DFT results

crystal  space group  method  result
Sc3IrO  R-3c  DFT-r2SCAN  cell volume V (hexagonal axes) 482.7 Å³; number of atoms in the cell 30; volume per atom 16.09 Å³
YRhOsS₅  C2/m  r²SCAN+rVV10  cell volume V 2738 Å³; number of formula units Z 20
AgSn₂IrS₆  C2/m  r²SCAN+rVV10  cell volume V 430.4 Å³; number of atoms in the cell 20
Al₅GaP₆  P31m  DFT-PBE  cell volume V 250.6 Å³; number of formula units Z 1
Na2CdGeS4  I-4  SCAN  cell volume V (Z = 2) 392.9 Å³
Sc₆Sn₂O  P3̄m1  DFT-r2SCAN  cell volume V (Z = 1) 179.3 Å³
AgZn₆Al₁₇O₃₂  P4̄m2  DFT-r2SCAN  cell volume V 534.2 Å³; number of formula units Z 1; volume per atom 9.540 Å³
CaHg2  P6/mmm  r²SCAN+rVV10  cell volume V (Z = 1) 73.62 Å³; volume per atom 24.54 Å³
GdCoGe₃  I4mm  DFT-r2SCAN  cell volume V 176.1 Å³; number of formula units Z 2
Nb₃S  Pm3̄n  DFT-HSE06  cell volume V (8 atoms) 126.7 Å³
La₂NiO₄  Cmce  DFT-r2SCAN  cell volume V (Z = 4) 378.8 Å³
ZrZnAl  Imma  DFT-r2SCAN  cell volume V 204.4 Å³; number of formula units Z 4; volume per atom 17.03 Å³
ZnHf(BO₃)₂  R3̄  DFT-HSE06  cell volume V (hexagonal axes) 297.0 Å³; number of formula units Z 3
Cs2Sb  Pnma  revPBE+D3  cell volume V (Z = 8) 1157 Å³; volume per atom 48.22 Å³
Co₂Fe₂Ni₃  Cm  DFT-PBEsol  cell volume V 148.7 Å³; number of formula units Z 2
α-magnesium  -  DFT-PBEsol  cell volume V (2 atoms) 44.97 Å³